Computed values

With r²SCAN+U+rVV10, we obtain for monoclinic Co₃CrI₈ in Cc a largest altermagnetic splitting of 0.22 eV, a mean altermagnetic splitting of 0.091 eV and a lead of the best altermagnetic order over the best other of 0.7 meV per magnetic atom.
With r²SCAN+rVV10, we obtain for TlCuFe2S4 in Fmm2 a largest altermagnetic splitting of 0.46 eV, a mean altermagnetic splitting of 0.079 eV and a lead of the best altermagnetic order over the best other of 3.0 meV per magnetic atom.
With r2SCAN, we obtain for tetragonal RbCu₃O₄ in P4/mmm a largest altermagnetic splitting of 0.35 eV, a mean altermagnetic splitting of 0.071 eV and a lead of the best altermagnetic order over the best other of -0.2 meV per magnetic atom.
Calculations on perovskite NaCoF₃ with r²SCAN+U yield a largest altermagnetic splitting of 0.02 eV, a mean altermagnetic splitting of 0.004 eV and a lead of the best altermagnetic order over the best other of 6.1 meV per magnetic atom.
Calculations on monoclinic CsReCl₄ in C2/c with r²SCAN+rVV10 yield a largest altermagnetic splitting of 0.25 eV, a mean altermagnetic splitting of 0.059 eV and a lead of the best altermagnetic order over the best other of 0.9 meV per magnetic atom.
With r2SCAN, we obtain for monoclinic NaMoNF₃ in Cc a largest altermagnetic splitting of 0.06 eV, a mean altermagnetic splitting of 0.013 eV and a lead of the best altermagnetic order over the best other of 0.1 meV per magnetic atom.
With r2SCAN, we obtain for tetragonal CsAg₂F₅ in I4₁md a largest altermagnetic splitting of 0.18 eV, a mean altermagnetic splitting of 0.035 eV and a lead of the best altermagnetic order over the best other of 35.4 meV per magnetic atom.
Calculations on PbCuVO4(OH) in Pnma with r2SCAN yield a largest altermagnetic splitting of 0.10 eV, a mean altermagnetic splitting of 0.013 eV and a lead of the best altermagnetic order over the best other of 1.2 meV per magnetic atom.
Calculations on tetragonal RbFeF₃ in I4/mcm with r2SCAN yield a largest altermagnetic splitting of 0.03 eV, a mean altermagnetic splitting of 0.009 eV and a lead of the best altermagnetic order over the best other of 11.6 meV per magnetic atom.
Calculations on orthorhombic cupric bromide (CuBr₂) in Pbca with r²SCAN+rVV10 yield a largest altermagnetic splitting of 0.13 eV, a mean altermagnetic splitting of 0.027 eV and a lead of the best altermagnetic order over the best other of 0.2 meV per magnetic atom.
With r²SCAN+U, we obtain for monoclinic ferrous oxide (FeO) in P2 a largest altermagnetic splitting of 0.35 eV, a mean altermagnetic splitting of 0.070 eV and a lead of the best altermagnetic order over the best other of 6.5 meV per magnetic atom.
With r²SCAN+U, we obtain for monoclinic MnClF in P2₁/c a largest altermagnetic splitting of 0.20 eV, a mean altermagnetic splitting of 0.049 eV and a lead of the best altermagnetic order over the best other of 3.6 meV per magnetic atom.